Calculated properties

Q: What does r2SCAN with HSE06 band edges give for a Cl substitutional on O in yttrium bismuth oxide Y3BiO3 [C2/m, No. 12] (site 4i at 0.06 0 0.19)?
A: The ZPL of the conduction-band-to-defect transition (initial charge state 0) is 0.39 eV, the Franck-Condon shift d_FC for capture of an electron by a center of charge 0 is 0.33 eV, the mean phonon energy E_ph for capture of an electron by the 0 charge state is 25 meV, the lower limit on the Huang–Rhys factor for electron capture by a center of charge 0 is 13.0 and the classical CC-diagram barrier to nonradiative electron trapping by a defect of charge 0 is 0.00 eV.

Task: estimate the r2SCAN+rVV10 with HSE06 band edges result for an In-on-Se antisite defect in barium indium selenide BaIn2Se4 [Fddd, No. 70] (site 32h at 0.02 0.09 0.75) (remark: further charges may be stable).
Answer: ZPL of the conduction-band-to-defect transition (initial charge state +2) 1.92 eV, mean phonon energy E_ph for capture of an electron by the +2 charge state 15 meV and peak emission energy E_em for electron capture at charge +2 (if radiative) 1.51 eV